Computed values

| crystal | symmetry | theory | result |
|---|---|---|---|
| ScBi2AlO6 | R3 | SCAN | volume of the unit cell (hexagonal axes, 30 atoms) 368.8 Å³ |
| SnW2O8 | P-3m1 | MACE-MPA-0+D3(BJ) (machine-learned potential) | volume of the unit cell (Z = 1) 188.2 Å³ |
| HfSnO4 | P2_12_12 | DFT-r2SCAN | volume of the unit cell (12 atoms) 144.2 Å³ |
| MgHfGe3O9 | P-1 | DFT-r2SCAN | volume of the unit cell 282.0 Å³; number of formula units Z 2; volume per atom 10.07 Å³ |
| LuAuSi | P-6m2 | DFT-r2SCAN | volume of the unit cell 58.20 Å³; number of atoms in the cell 3 |
| InSb2S4Cl | C2/m | DFT-PBEsol | volume of the unit cell (Z = 4) 761.0 Å³ |
| C6H4F4Br2N2 | P-1 | r2SCAN+D3(BJ)-ATM | volume of the unit cell (Z = 1) 242.0 Å³; volume per atom 13.45 Å³ |
| 1T-PdTe2 | - | vdW-DF-cx | volume of the unit cell 74.52 Å³; number of formula units Z 1 |
| CdNbPt2 | P4/mmm | DFT-HSE06 | volume of the unit cell (Z = 1) 66.20 Å³ |
| InGa5As6 | Cm | DFT-PBEsol | volume of the unit cell 571.4 Å³; number of atoms in the cell 24; volume per atom 23.81 Å³ |
| Ti5W | C2/m | DFT (LDA) | volume of the unit cell (24 atoms) 376.3 Å³ |
| KBr2 | I4/mmm | r2SCAN+rVV10 | volume of the unit cell 208.4 Å³; number of atoms in the cell 6; volume per atom 34.74 Å³ |
| ZnCd5B2P2O14 | P1 | SevenNet-l3i5 (machine-learned potential) | volume of the unit cell 323.5 Å³; number of atoms in the cell 24 |
| TaMo7 | Cmmm | DFT-HSE06 | volume of the unit cell (16 atoms) 251.1 Å³ |
| NaAuAl2Se4 | I-4 | PET-MAD-S 1.6 (machine-learned potential) | volume of the unit cell 403.8 Å³; number of atoms in the cell 16; volume per atom 25.24 Å³ |
| In4GaSb5 | Imm2 | DFT-PBEsol | volume of the unit cell 661.4 Å³; number of atoms in the cell 20; volume per atom 33.07 Å³ |
| AgCuHgSiS4 | I-4 | B3PW91 | volume of the unit cell 337.3 Å³; number of atoms in the cell 16 |
| Ba6IrMn5O18 | P3m1 | PBE+U | volume of the unit cell 405.9 Å³; number of atoms in the cell 30 |
| Ti6C2O | P4_2/mnm | MACE-MPA-0 (machine-learned potential) | volume of the unit cell 229.8 Å³; number of formula units Z 2 |
| β′-AgZn | Pm-3m | DFT-PBEsol | volume of the unit cell (2 atoms) 30.30 Å³ |
| HfNbO4 | I4_1md | r2SCAN+rVV10 | volume of the unit cell 293.5 Å³; number of formula units Z 4; volume per atom 12.23 Å³ |
| LuAlHF5 | I4mm | DFT-r2SCAN | volume of the unit cell 238.1 Å³; number of atoms in the cell 16 |
| alpha-NaAlO2 | - | DFT-r2SCAN | volume of the unit cell (hexagonal axes) 112.7 Å³; number of atoms in the cell 12; volume per atom 9.390 Å³ |
| TiNb2Cd | P4_2/mmc | DFT-HSE06 | volume of the unit cell 144.3 Å³; number of formula units Z 2 |
| PdRu3Ge2Si2 | Pm | SevenNet-l3i5 (machine-learned potential) | volume of the unit cell (8 atoms) 118.2 Å³; volume per atom 14.77 Å³ |
| simple cubic As | - | DFT-PBE | volume of the unit cell (1 atom) 20.37 Å³; volume per atom 20.37 Å³ |
| Ag4InGaB2S8 | C2 | DFT-r2SCAN | volume of the unit cell 622.4 Å³; number of formula units Z 2 |
| BeZn3O4 | I-42m | PET-OMat-S (machine-learned potential) | volume of the unit cell 172.3 Å³; number of atoms in the cell 16 |
| Ti2NbVSi4 | Pmmm | vdW-DF2 | volume of the unit cell (8 atoms) 124.7 Å³ |
| NiTi4S8 | C2/m | DFT-r2SCAN | volume of the unit cell (26 atoms) 458.9 Å³ |
| Ag4SeF2 | P2/m | vdW-DF-cx | volume of the unit cell 124.6 Å³; number of formula units Z 1 |
| MgPb4S3Se2 | R3m | SCAN+rVV10 | volume of the unit cell (hexagonal axes) 961.0 Å³; number of atoms in the cell 30 |